Computed values

Q: What does r²SCAN+rVV10 give for K3I5 [P4/mmm]?
A: The volume of the conventional unit cell (Z = 1) is 382.5 Å³.

Task: estimate the r²SCAN+rVV10 result for cubic Al4Ni16Nb3Ta [P-43m, #215].
Answer: volume of the conventional unit cell 289.6 Å³, number of formula units Z 1 and volume per atom 12.07 Å³

Q: What does GGA-PBEsol give for cubic PbAgSb [F-43m, #216]?
A: The volume of the conventional unit cell is 319.0 Å³, the number of formula units Z is 4 and the volume per atom is 26.58 Å³.

Task: estimate the GGA-PBEsol result for tetragonal TiSnO3 [I4/m, #87].
Answer: volume of the conventional unit cell (40 atoms) 563.2 Å³

Q: What does r²SCAN give for monoclinic dysprosium disilicate (Dy2Si2O7) [C2/m, #12]?
A: The volume of the conventional unit cell is 288.9 Å³ and the number of atoms in the cell is 22.

Task: estimate the GGA-PBEsol result for CdZn2Sb2 [P-3m1].
Answer: volume of the conventional unit cell 116.8 Å³, number of formula units Z 1 and volume per atom 23.36 Å³

Task: estimate the r²SCAN result for cubic NbBiNa2O6 [Fm-3m, #225].
Answer: volume of the conventional unit cell (40 atoms) 523.2 Å³ and volume per atom 13.08 Å³

Q: What does GGA-PBEsol give for Ba2MgCdPt4In2 [C222]?
A: The volume of the conventional unit cell (20 atoms) is 461.2 Å³ and the volume per atom is 23.06 Å³.